TaRuAs [F-43m] | r²SCAN | computed energy band gap 0.86 eV
AgCu2 [#139], (110)-oriented surface, 5.7 Å film | mBEEF | computed energy band gap 0.00 eV
BeMgSe3Zn [#156], +3.6% shear strain between [1-100] and [0001] | r²SCAN+rVV10 | computed energy band gap 2.72 eV
O5SiSr3 [#140] | HSE | computed energy band gap 5.56 eV